DFT results

r2SCAN gives RbDy2AlO5 (#155) (remark: 4f moments left out) a magnetization M of 0.0 Bohr magnetons per atom.

r2SCAN+SOC predicts that titanium at the tantalum position (TiTa) (6-fold site) in Ta3ZnC2 (#194) (substitution level 1/24) has a near-Fermi-level density of states (DOS, window half-width ≈ 0.4 eV) of 0.366 states/eV per atom.

r2SCAN predicts that Zr2Ni4AlSb (#164) has a small-sphere absorption in water over the 400–700 nm range of 11 μm²/μm³ and a small-sphere absorption in water over the 700–1350 nm range of 5.6 μm²/μm³.

r2SCAN predicts that Ag2PdF4 (#14) has a magnetization M of 0.0 Bohr magnetons per atom.

r2SCAN predicts that Y5Ge4 (#64) has a bulk modulus B_0 of 75 GPa.

r2SCAN gives Li2RuTeO6 (#34) a saturation magnetic polarisation J_s of 0.22 T.

r2SCAN shifted to the HSE06 gap predicts that VO(AsO4) (Pna21) has a refractive index in the long-wavelength limit of 2.14, a high-frequency dielectric constant ε_∞ of 4.56, a n(589 nm) of 2.26, an optical anisotropy Δn in the long-wavelength limit of 0.044, a 589 nm birefringence of 0.057 and an Abbe number V_d of 11.

r2SCAN+rVV10 with HSE06 band edges gives an I41/amd LuPO4(110)/C2/c LaNbO4(010) stack a ΔE_v (LuPO4 relative to LaNbO4) of -0.19 eV and a ΔE_c (LuPO4 relative to LaNbO4) of 2.84 eV.